When HgCu₂GeSeTe₃ [Cm] (biaxial ε∥ = +1.2%, (001) plane) is calculated with r2SCAN, the longest Hg–neighbour distance in the first coordination sphere is 2.863 Å and the εzz (z normal to the (001) plane) is -1.556 %.